DFT results

CdPbSTe (space group I-4m2) was studied in SevenNet-l3i5 (machine-learned potential), where its unit cell volume (Z = 4) equals 450.8 Å³ and its volume per atom equals 28.17 Å³.
Within PBEsol, hexagonal La₂O₃ (space group P-3m1) is found to have a unit cell volume of 79.82 Å³ and a number of atoms in the cell of 5.
Within PBE0, TiBaSi₃O₉ (space group P-6c2) is found to have a volume of the unit cell (Z = 2) of 374.6 Å³.
Within HSE06, B1 LaSe is found to have a unit cell volume of 223.0 Å³, a number of formula units Z of 4 and a volume per atom of 27.88 Å³.
NbMn2Te6 (space group C2/m) was studied in rVV10, where its conventional cell volume equals 479.5 Å³, its number of atoms in the cell equals 18 and its volume per atom equals 26.64 Å³.
Ga₂InP₃ (space group I-4m2) was studied in PBEsol, where its cell volume (12 atoms) equals 261.3 Å³ and its volume per atom equals 21.78 Å³.
NaCl-type CsF was studied in PBE, where its unit cell volume (8 atoms) equals 223.4 Å³ and its volume per atom equals 27.93 Å³.
Within r2SCAN, GaInPAs (space group R3m) is found to have a volume of the unit cell (hexagonal axes) of 290.9 Å³ and a number of formula units Z of 3.